At the rev-vdW-DF2 level, FeCoSeTe (space group #25) shows a unit cell volume (Z = 1) of 78.20 Å³ and a volume per atom of 19.55 Å³.
According to GGA-PBEsol, lanthanum copper telluride (LaCuTe2) (space group #51) has a unit cell volume of 250.6 Å³, a number of formula units Z of 2 and a volume per atom of 31.33 Å³.
According to r²SCAN, Hf(CN2)2 (space group P42/mnm) has a unit cell volume of 239.3 Å³ and a number of atoms in the cell of 14.
At the r²SCAN level, the Co-Au-Sn compound CoAuSn (space group #139) shows a cell volume (12 atoms) of 204.3 Å³.
At the PBEsol+D3 level, Cs2PbCl5Br (space group #107) shows a conventional cell volume of 567.1 Å³, a number of formula units Z of 2 and a volume per atom of 31.51 Å³.
According to optPBE-vdW, Mg2HgSe2Te (space group #8) has a cell volume (Z = 2) of 366.8 Å³.
According to GGA-PBE, zinc-blende SiGe (space group F-43m) has a volume of the unit cell of 175.2 Å³ and a number of formula units Z of 4.
At the GGA-PBEsol level, the Sc-Co compound Sc4Co (space group #2) shows a cell volume (Z = 1) of 100.2 Å³.
According to r²SCAN, Ba3Sc2O7 (space group I4/mmm) has a unit cell volume (Z = 2) of 378.6 Å³.
At the r2SCAN+rVV10 level, CuAuBi3 (space group P21/m) shows a unit cell volume (10 atoms) of 248.4 Å³.
At the vdW-DF-C09 level, lead tin antimonide (PbSnSb2) (space group #160) shows a volume of the unit cell (hexagonal axes) of 480.3 Å³ and a number of atoms in the cell of 12.
At the GGA-PBEsol level, barium tin titanium oxide (Ba3SnTi2O9) (space group #123) shows a conventional cell volume of 195.6 Å³ and a number of formula units Z of 1.